Calculated properties

formula & symmetry & method & result \\
\hline
WMoS2Te2 & P3m1 & PET-OMAD-S+D3(BJ) (machine-learned potential) & cell volume V (12 atoms) 232.6 Å³ \\
Mg2Cd3HgTe6 & P3m1 & r2SCAN & conventional cell volume (12 atoms) 417.5 Å³; volume per atom 34.79 Å³ \\
RbSbP2S6 & P21 & r2SCAN+rVV10 & volume of the conventional unit cell (Z = 2) 499.0 Å³; volume per atom 24.95 Å³ \\
D03 Fe3Al & - & r2SCAN+rVV10 & cell volume V 191.8 Å³; number of formula units Z 4; volume per atom 11.99 Å³ \\
CaIr2 & P63/mmc & r2SCAN & unit cell volume 212.3 Å³; number of atoms in the cell 12 \\
cubic Laves phase LuAl2 & Fd-3m & PET-OMat-S (machine-learned potential) & cell volume (24 atoms) 466.3 Å³ \\
SiGe & P63/mmc & optB88-vdW & cell volume V 76.67 Å³; number of atoms in the cell 4; volume per atom 19.17 Å³ \\
CdMg3Se4 & Pmm2 & r2SCAN & unit cell volume (8 atoms) 215.2 Å³ \\